DFT results

1T-TaSe2 (space group P-3m1) was studied in DFT (LDA), where its unit cell volume equals 61.58 Å³ and its number of atoms in the cell equals 3.
Ti2V2GeSi (space group #99) was studied in PET-OMat-S (machine-learned potential), where its unit cell volume equals 89.32 Å³ and its number of formula units Z equals 1.